Computed values

crystal	symmetry	functional	remark	total spin moment [μB/formula unit]
Zr3US4Se4	Pm	HSE	another spin order may be lower	2.00
C2HO2NS2	P21/c	r²SCAN+D4	-	0.00
LiMn2FeO4	I-4	r²SCAN	-	5.00
Mo7Co	Im-3m	r²SCAN	another spin order may be lower	2.58
KCN	Pmmn	r²SCAN	-	0.00
ZrPdB	Cmmm	r²SCAN	-	0.00
Ru2BeO	P3m1	r²SCAN	-	0.00
BiGeTe3	P-31m	HSE	-	0.00
Ca2CoO2Cl2	I4/mmm	GGA-PBEsol	another spin order may be lower	2.21
Ca2CoAlO6	C2/m	OFR2	another spin order may be lower	2.0
AsNiO3	R-3c	GGA-PBE	not the ground state	1.21
Ac2RuGa	Pmmn	r²SCAN+rVV10	-	0.00
Ba6Cd2In	Fmmm	r²SCAN	-	0.00
orthorhombic LaTiO3	-	r²SCANh	-	0.00
Rb7VAs4	Pmn21	GGA-PBE	-	0.00
Y2Ni4RuGe3	P-4m2	r²SCAN	-	1.75
La3Ga8	Immm	r²SCAN	-	0.00
K3Cu2NiF9	C2	r²SCAN+U	-	0.00
Hf3Zr3Os4Hg3	I4mm	r²SCAN	-	0.00
Mg2GaAsN4	Pmn21	HSE	-	0.00
Heusler Ni2ZrIn	Fm-3m	GGA-PBEsol	-	0.00
LaHfN2	P4/nmm	r²SCAN	-	0.00
Mg5ZnTi4V2N12	C2/m	r²SCAN	-	0.00
KLi2Cu3P2	R-3m	r²SCAN	-	0.00